First-principles data

Task: estimate the r²SCAN result for ordered BaMg$_{2.5}$Zn$_{2.5}$ (space group Pmmm).
Answer: interband ε$_{2}$ at 3 eV 9.5 and interband ε$_{2}$ at 5 eV 2.4

Task: estimate the r²SCAN result for the Hf-Ni-Zn compound Hf$_{4}$NiZn (space group P4/mcc).
Answer: interband ε$_{2}$ at 3 eV 11 and interband ε$_{2}$ at 5 eV 6.8

Q: What does r²SCAN+rVV10 give for TlAg$_{2}$AsSe$_{4}$ (space group I222)?
A: The interband ε$_{2}$ at 3 eV is 7.4 and the interband ε$_{2}$ at 5 eV is 11.

Task: estimate the r²SCAN result for alpha-ThSi2-type lanthanum disilicide.
Answer: interband ε$_{2}$ at 0.5 eV 67, interband ε$_{2}$ at 0.75 eV 33, interband ε$_{2}$ at 1 eV 26, interband ε$_{2}$ at 1.25 eV 24, interband ε$_{2}$ at 1.5 eV 21 and interband ε$_{2}$ at 2 eV 17

Q: What does r²SCAN give for barium platinum silicide (BaPt$_{6}$Si$_{4}$) (space group P1)?
A: The interband ε$_{2}$ at 3 eV is 12 and the interband ε$_{2}$ at 5 eV is 7.4.

Q: What does r²SCAN give for the Hf-Cu-Au compound HfCuAu (space group P4/mmm)?
A: The interband ε$_{2}$ at 0.5 eV is 31, the interband ε$_{2}$ at 0.75 eV is 30, the interband ε$_{2}$ at 1 eV is 34, the interband ε$_{2}$ at 1.25 eV is 25, the interband ε$_{2}$ at 1.5 eV is 20 and the interband ε$_{2}$ at 2 eV is 21.

Q: What does r²SCAN+rVV10 give for Cs$_{2}$Lu$_{2}$Sb$_{2}$S (space group I4/mmm)?
A: The interband ε$_{2}$ at 0.5 eV is 1.1, the interband ε$_{2}$ at 0.75 eV is 2.6, the interband ε$_{2}$ at 1 eV is 2.8, the interband ε$_{2}$ at 1.25 eV is 2.8, the interband ε$_{2}$ at 1.5 eV is 3.5 and the interband ε$_{2}$ at 2 eV is 6.1.

Q: What does r²SCAN give for the Ti-Fe-In compound Ti$_{3}$Fe$_{2}$In (space group P4/mmm)?
A: The interband ε$_{2}$ at 3 eV is 18 and the interband ε$_{2}$ at 5 eV is 11.

Q: What does r²SCAN+rVV10 give for lanthanum rhodium sulfide (La$_{2}$RhS) (space group Cmcm)?
A: The interband ε$_{2}$ at 3 eV is 9.8 and the interband ε$_{2}$ at 5 eV is 6.8.

Task: estimate the r²SCAN result for the Ca-Ni-Sn compound Ca$_{3}$Ni$_{2}$Sn$_{4}$ (space group C2/m).
Answer: interband ε$_{2}$ at 0.5 eV 34, interband ε$_{2}$ at 0.75 eV 26, interband ε$_{2}$ at 1 eV 21, interband ε$_{2}$ at 1.25 eV 19, interband ε$_{2}$ at 1.5 eV 18 and interband ε$_{2}$ at 2 eV 17

Task: estimate the r²SCAN result for the La-Rh compound La$_{7}$Rh$_{3}$ (space group P6$_{3}$mc).
Answer: interband ε$_{2}$ at 0.5 eV 105, interband ε$_{2}$ at 0.75 eV 61, interband ε$_{2}$ at 1 eV 47, interband ε$_{2}$ at 1.25 eV 35, interband ε$_{2}$ at 1.5 eV 28 and interband ε$_{2}$ at 2 eV 19

Task: estimate the r²SCAN+rVV10 result for gold tin antimonide (AuSn$_{2}$Sb) (space group R3m).
Answer: interband ε$_{2}$ at 0.5 eV 77, interband ε$_{2}$ at 0.75 eV 94, interband ε$_{2}$ at 1 eV 57, interband ε$_{2}$ at 1.25 eV 42, interband ε$_{2}$ at 1.5 eV 36 and interband ε$_{2}$ at 2 eV 23

Task: estimate the r²SCAN result for barium palladium gold phosphide (Ba$_{2}$Pd$_{6}$AuP) (space group C2/m).
Answer: interband ε$_{2}$ at 3 eV 11 and interband ε$_{2}$ at 5 eV 5.1

Task: estimate the r²SCAN result for the Cu-Zn-Ga compound Cu$_{5}$Zn$_{4}$Ga (space group P4/mmm).
Answer: interband ε$_{2}$ at 0.5 eV 39, interband ε$_{2}$ at 0.75 eV 11, interband ε$_{2}$ at 1 eV 7.9, interband ε$_{2}$ at 1.25 eV 3.7, interband ε$_{2}$ at 1.5 eV 5.1 and interband ε$_{2}$ at 2 eV 8.6

Task: estimate the r²SCAN result for the Ti-Rh-Sn compound Ti$_{4}$Rh$_{15}$Sn (space group P4/mmm).
Answer: interband ε$_{2}$ at 3 eV 26 and interband ε$_{2}$ at 5 eV 6.9

Q: What does r²SCAN give for the Y-Ni-Ga compound YNi$_{3}$Ga$_{2}$ (space group Cmmm)?
A: The interband ε$_{2}$ at 0.5 eV is 79, the interband ε$_{2}$ at 0.75 eV is 33, the interband ε$_{2}$ at 1 eV is 23, the interband ε$_{2}$ at 1.25 eV is 22, the interband ε$_{2}$ at 1.5 eV is 17 and the interband ε$_{2}$ at 2 eV is 13.

Q: What does r²SCAN give for the Ta-Nb-Mo compound Ta$_{4}$Nb$_{5}$Mo (space group P4/mmm)?
A: The interband ε$_{2}$ at 0.5 eV is 41, the interband ε$_{2}$ at 0.75 eV is 16, the interband ε$_{2}$ at 1 eV is 11, the interband ε$_{2}$ at 1.25 eV is 10, the interband ε$_{2}$ at 1.5 eV is 12 and the interband ε$_{2}$ at 2 eV is 16.

Q: What does r²SCAN give for yttrium gold aluminum germanide (Y$_{2}$Au$_{3}$Al$_{4}$Ge) (space group P$\bar{4}$m2)?
A: The interband ε$_{2}$ at 0.5 eV is 64, the interband ε$_{2}$ at 0.75 eV is 43, the interband ε$_{2}$ at 1 eV is 33, the interband ε$_{2}$ at 1.25 eV is 21, the interband ε$_{2}$ at 1.5 eV is 18 and the interband ε$_{2}$ at 2 eV is 17.

Task: estimate the r²SCAN result for the V-Rh-Ir-Zn compound VRhIrZn (space group F$\bar{4}$3m).
Answer: interband ε$_{2}$ at 0.5 eV 59, interband ε$_{2}$ at 0.75 eV 28, interband ε$_{2}$ at 1 eV 25, interband ε$_{2}$ at 1.25 eV 30, interband ε$_{2}$ at 1.5 eV 29 and interband ε$_{2}$ at 2 eV 32

Task: estimate the r²SCAN result for Ti6Ni7Al16 (space group Fm-3m).
Answer: interband ε$_{2}$ at 0.5 eV 57, interband ε$_{2}$ at 0.75 eV 36, interband ε$_{2}$ at 1 eV 32, interband ε$_{2}$ at 1.25 eV 31, interband ε$_{2}$ at 1.5 eV 27 and interband ε$_{2}$ at 2 eV 27

Q: What does r²SCAN give for the Y-Sc-Cu compound YSc$_{2}$Cu$_{9}$ (space group R$\bar{3}$m)?
A: The interband ε$_{2}$ at 3 eV is 9.0 and the interband ε$_{2}$ at 5 eV is 6.2.

Task: estimate the r²SCAN result for the La-Zn-Ga compound La$_{5}$Zn$_{2}$Ga$_{5}$ (space group C2/m).
Answer: interband ε$_{2}$ at 3 eV 11 and interband ε$_{2}$ at 5 eV 7.7

Q: What does r²SCAN give for vanadium molybdenum antimonide (V$_{5}$MoSb$_{2}$) (space group P$\bar{4}$m2)?
A: The interband ε$_{2}$ at 3 eV is 21 and the interband ε$_{2}$ at 5 eV is 7.9.

Task: estimate the r²SCAN result for the Sr-Pd-Ga compound Sr$_{2}$Pd$_{2}$Ga$_{3}$ (space group C2/m).
Answer: interband ε$_{2}$ at 3 eV 8.6 and interband ε$_{2}$ at 5 eV 4.9